Computed values

[r²SCAN] VRh₅ (Cmmm): interband imaginary permittivity ε″ at 3 eV = 20, interband imaginary permittivity ε″ at 5 eV = 4.8
[r²SCAN] Y₃Ir₃Zn (Cmcm): interband imaginary permittivity ε″ at 0.5 eV = 46, interband imaginary permittivity ε″ at 0.75 eV = 35, interband imaginary permittivity ε″ at 1 eV = 32, interband imaginary permittivity ε″ at 1.25 eV = 31, interband imaginary permittivity ε″ at 1.5 eV = 30, interband imaginary permittivity ε″ at 2 eV = 18
[r²SCAN] TmRh₃B₂ (P6/mmm): interband imaginary permittivity ε″ at 3 eV = 13, interband imaginary permittivity ε″ at 5 eV = 8.2
[r²SCAN] MgNiIn (Fddd): interband imaginary permittivity ε″ at 3 eV = 20, interband imaginary permittivity ε″ at 5 eV = 5.0
[r2SCAN+rVV10] Ba3Cd2As4 (C2/m): interband imaginary permittivity ε″ at 3 eV = 12, interband imaginary permittivity ε″ at 5 eV = 7.7
[r²SCAN] C14 Laves phase ScTc2 (P63/mmc): interband imaginary permittivity ε″ at 3 eV = 20, interband imaginary permittivity ε″ at 5 eV = 11
[r²SCAN] YIrH₅ (Immm): interband imaginary permittivity ε″ at 0.5 eV = 0.00, interband imaginary permittivity ε″ at 0.75 eV = 0.00, interband imaginary permittivity ε″ at 1 eV = 0.01, interband imaginary permittivity ε″ at 1.25 eV = 0.25, interband imaginary permittivity ε″ at 1.5 eV = 0.68, interband imaginary permittivity ε″ at 2 eV = 1.3
[r²SCAN] Au₅InGe (P4/mmm): interband imaginary permittivity ε″ at 3 eV = 8.4, interband imaginary permittivity ε″ at 5 eV = 5.1
[r²SCAN] Eu2Zn2P3 (C2/m): interband imaginary permittivity ε″ at 3 eV = 10, interband imaginary permittivity ε″ at 5 eV = 12
[r²SCAN] η-W₆Fe₆C: interband imaginary permittivity ε″ at 3 eV = 19, interband imaginary permittivity ε″ at 5 eV = 13
[r²SCAN] Hf₂Zr₃N₄ (P3̄m1): interband imaginary permittivity ε″ at 3 eV = 6.6, interband imaginary permittivity ε″ at 5 eV = 5.6
[r²SCAN] CaNiSi₂ (Cmcm): interband imaginary permittivity ε″ at 0.5 eV = 33, interband imaginary permittivity ε″ at 0.75 eV = 23, interband imaginary permittivity ε″ at 1 eV = 23, interband imaginary permittivity ε″ at 1.25 eV = 15, interband imaginary permittivity ε″ at 1.5 eV = 12, interband imaginary permittivity ε″ at 2 eV = 9.5